First-principles data

compound; symmetry; case; method; remark; result
Ga3Al3N4P2; P3m1; -; LDA; doubtful: it includes the strain energy of another functional's geometry; formation enthalpy -0.74 eV atom⁻¹
K2BaNpSe4; P2/m, No. 10; -; r2SCAN+rVV10; -; magnetic moment per atom 0.38 μB per atom
TaV2Fe3; P4/mmm; -; PET-OMat-S (machine-learned potential); without LO-TO splitting; highest Γ-point phonon frequency 317 cm^-1
Rb4LiPa3S8; R-3m, No. 166; -; r2SCAN+rVV10; -; density of electronic states at εF 0.39 per eV per atom
K2Pd(NO3)4; P2_1/c, No. 14; -; r²SCAN; -; cell volume per atom 14.7 Å3/atom
AuInGeS3; Cmcm, No. 63; electron transport; HSE06 with spin–orbit coupling; -; "S at carrier concentration 1e+18 cm⁻³ and T = 300 K -361 μV K⁻¹; S at carrier concentration 1e+19 cm⁻³ and T = 300 K -188 μV K⁻¹; S at carrier concentration 1e+20 cm⁻³ and T = 300 K -84 μV K⁻¹"
Fe7Rh4Ga; P-3m1; -; r²SCAN; -; incompressibility 206 GPa
amorphous Fe53Co31B16; -; -; r²SCAN; a learned potential made the glass; "dens. 7.775 g cm⁻³; average number of nearest neighbors per atom 12.335; mean nearest-neighbour bond distance 2.475 angstrom; formation energy 0.024 eV atom⁻¹"
Ba2NH; R-3m, No. 166; Ba-site Na (Na_Ba), in the growth that favours it most; r2SCAN with HSE06 band edges; further charges may be stable; defect formation energy with EF halfway between the VBM and CBM 0.81 eV
MgSO4; R-3c, No. 167; -; r²SCAN; -; calculated energy gap 6.30 eV
cubic SrTiO3; Pm-3m, No. 221; electron transport; r2SCAN with spin–orbit coupling; -; "S at carrier concentration 1e+18 cm⁻³ and T = 300 K -602 μV K⁻¹; S at carrier concentration 1e+19 cm⁻³ and T = 300 K -405 μV K⁻¹; S at carrier concentration 1e+20 cm⁻³ and T = 300 K -218 μV K⁻¹; S at carrier concentration 1e+21 cm⁻³ and T = 300 K -80 μV K⁻¹"
TlAcTa2O7; P4/mmm; -; r²SCAN; -; "in-plane (ab) hole effective mass 1.5 m₀; c-axis hole mass mh,c 5.5 m₀"
Yb7Ni4Sn13; P4/m, No. 83; -; r²SCAN; -; "5d-projected electron count per Yb site in the occupied bands 1.9; occupied Yb 5d band centre relative to EF -3.54 eV; 4f-projected electron count per Yb site in the occupied bands 13.8; occupied Yb 4f band centre relative to EF -0.30 eV; 3d-projected electron count per Ni site in the occupied bands 8.9; occupied Ni 3d band centre relative to EF -2.08 eV"
SrCaSnN; Cmcm, No. 63; -; r²SCAN; -; "450 nm reflectance 38 %; 550 nm reflectance 42 %; 633 nm reflectance 47 %; 650 nm reflectance 48 %"
corundum-type Mg4Ta2O9; -; -1.5% biaxial strain in the (0001) plane; GGA-PBEsol; -; "strain energy 5.691 meV/atom; average in-plane stress (tensile positive) -5.505 GPa"
PbGeTe2; R-3m, No. 166; -; r2SCAN+rVV10 shifted to the HSE06 gap; -; "calculated absorption onset relative to the band gap 0.12 eV; direct absorption edge (α = 10 μm⁻¹) 1.30 eV; α_direct at λ = 589 nm 170 per μm; ideal solar conversion efficiency of a 0.5 micron thick PV cell without phonon-assisted absorption 27.1 %"